Simulation summary

With r²SCAN, we obtain for K4LiPu3O12 (space group Im-3m) an effective mass of electrons of 1.90 m0. With r²SCAN, we obtain for mercury(II) molybdate (space group P2/c) an effective mass of electrons of 0.92 m0. Calculations on Bi5IO7 (space group C2/m) with r2SCAN+rVV10 yield an effective mass of electrons of 1.10 m0. Calculations on B6O12SeZn4 (space group I-43m) with r²SCAN yield an effective mass of electrons of 0.49 m0. Calculations on HgB2C8N8 (space group P-3m1) with r2SCAN+rVV10 yield an effective mass of electrons of 1.40 m0. Calculations on Ge2H6O2S (space group Cmcm) (-0.75% uniaxial strain along [010]) with r2SCAN+D3(BJ) yield an effective mass of electrons of 0.78 m0. Calculations on S4Se4SiSn3 (space group P2/m) (biaxial ε∥ = +1.5%, (100) plane) with r2SCAN+D3(BJ) yield an effective mass of electrons of 0.38 m0. With r2SCAN+U, we obtain for MgNiO4Pb (space group Imma) an effective mass of electrons of 0.33 m0. Calculations on AlIn3O6 (space group Cmc2_1) with GGA-PBEsol yield an effective mass of electrons of 0.18 m0. With r²SCAN, we obtain for Cs2MgPbS2Se2 (space group C2) (remark: doubtful) an effective mass of electrons of 1.47 m0. With r2SCAN+rVV10, we obtain for AsS4Y (space group P-1) an effective mass of electrons of 0.87 m0. With r2SCAN+U+rVV10, we obtain for Ca2Cl8MnSr (space group P2/m) an effective mass of electrons of 3.80 m0.